According to r2SCAN+SOC, electrons in the conduction band of hexagonal CaAgP (space group P-62m) (remark: The undoped crystal's own electrons and holes change the coefficient by 10 μV/K or more up to 10¹⁸ per cm³ at 300 K, up to 10¹⁹ at 600 K and up to 10¹⁹ at 900 K, and the second set's often at heavier doping and lower temperature too. Those values, of which some even have their sign reversed, hang on the gap, and on giving electrons and holes the same relaxation time. r2SCAN usually makes a gap too narrow. HSE06 gives these bands a gap of 0.18 eV) has a maximum PF/τ at 300 K of 0.76 ×10¹⁰ W/(m K² s), a maximum PF/τ at 600 K of 3.9 ×10¹⁰ W/(m K² s) and a maximum PF/τ at 900 K of 11 ×10¹⁰ W/(m K² s). According to HSE06+SOC, positive charge carriers (holes) in monoclinic Bi3AsS3 (space group P2_1/m) has a maximum PF/τ at 300 K of 12 ×10¹⁰ W/(m K² s), a maximum PF/τ at 600 K of 31 ×10¹⁰ W/(m K² s) and a maximum PF/τ at 900 K of 53 ×10¹⁰ W/(m K² s). At the HSE06 hybrid DFT level, electrons in the conduction band of rhombohedral RbErO2 (space group R-3m) shows a maximum PF/τ at 300 K of 11 ×10¹⁰ W/(m K² s), a maximum PF/τ at 600 K of 32 ×10¹⁰ W/(m K² s) and a maximum PF/τ at 900 K of 62 ×10¹⁰ W/(m K² s). According to HSE06+SOC, positive charge carriers (holes) in tetragonal Li2CaHfF8 (space group I-4) (remark: The holes are so heavy that they may hop rather than move in bands, which the calculation assumes) has a maximum PF/τ at 300 K of 16 ×10¹⁰ W/(m K² s), a maximum PF/τ at 600 K of 15 ×10¹⁰ W/(m K² s) and a maximum PF/τ at 900 K of 13 ×10¹⁰ W/(m K² s). At the r2SCAN+SOC level, electrons in Bi4Te3Se3 (space group Cm) (remark: The undoped crystal's own electrons and holes change the coefficient by 10 μV/K or more up to 10¹⁸ per cm³ at 300 K, up to 10¹⁹ at 600 K and up to 10²⁰ at 900 K, and the second set's often at heavier doping and lower temperature too. Those values hang on the gap, and on giving electrons and holes the same relaxation time. r2SCAN usually makes a gap too narrow. HSE06 gives these bands a gap of 0.21 eV) shows a (S²σ/τ)_max at T = 900 K subject to abs(S) ≥ 100 μV/K of 14 ×10¹⁰ W/(m K² s). According to HSE06+SOC, electrons in the conduction band of tetragonal Cu2InAlSe4 (space group I-42m) has a maximum PF/τ at 300 K of 1.4 ×10¹⁰ W/(m K² s), a maximum PF/τ at 600 K of 5.4 ×10¹⁰ W/(m K² s) and a maximum PF/τ at 900 K of 14 ×10¹⁰ W/(m K² s). At the r2SCAN+SOC level, electrons in TiGeO4 (space group P21/c) shows a (S²σ/τ)_max at T = 300 K subject to abs(S) ≥ 100 μV/K of 5.9 ×10¹⁰ W/(m K² s). According to HSE06+SOC, electrons in the conduction band of monoclinic LaAl3O6 (space group C2/c) has a maximum PF/τ at 300 K of 5.5 ×10¹⁰ W/(m K² s), a maximum PF/τ at 600 K of 16 ×10¹⁰ W/(m K² s) and a maximum PF/τ at 900 K of 30 ×10¹⁰ W/(m K² s). According to r2SCAN+SOC, positive charge carriers (holes) in monoclinic SnI2 (space group C2/m) has a maximum PF/τ at 300 K of 7.7 ×10¹⁰ W/(m K² s), a maximum PF/τ at 600 K of 16 ×10¹⁰ W/(m K² s) and a maximum PF/τ at 900 K of 19 ×10¹⁰ W/(m K² s). At the r2SCAN+SOC level, electrons in the conduction band of cubic CuNbF6 (space group Fm-3m) (remark: The undoped crystal's own electrons and holes change the coefficient by 10 μV/K or more up to 10²⁰ per cm³ at 600 K and up to 10²¹ at 900 K, and the second set's often at heavier doping and lower temperature too. Those values, of which some even have their sign reversed, hang on the gap, and on giving electrons and holes the same relaxation time. r2SCAN usually makes a gap too narrow. HSE06 gives these bands a gap of 1.89 eV; The electrons are so heavy that they may hop rather than move in bands, which the calculation assumes) shows a maximum PF/τ at 300 K of 10 ×10¹⁰ W/(m K² s), a maximum PF/τ at 600 K of 7.0 ×10¹⁰ W/(m K² s) and a maximum PF/τ at 900 K of 2.7 ×10¹⁰ W/(m K² s). At the HSE06+SOC level, electrons in the conduction band of tetragonal ZrOTe (space group P4/nmm) shows a maximum PF/τ at 300 K of 20 ×10¹⁰ W/(m K² s), a maximum PF/τ at 600 K of 52 ×10¹⁰ W/(m K² s) and a maximum PF/τ at 900 K of 77 ×10¹⁰ W/(m K² s). At the r2SCAN+SOC level, positive charge carriers (holes) in orthorhombic CaLaGaO4 (space group Pnma) (remark: The holes are so heavy that they may hop rather than move in bands, which the calculation assumes) shows a maximum PF/τ at 300 K of 9.3 ×10¹⁰ W/(m K² s), a maximum PF/τ at 600 K of 12 ×10¹⁰ W/(m K² s) and a maximum PF/τ at 900 K of 12 ×10¹⁰ W/(m K² s).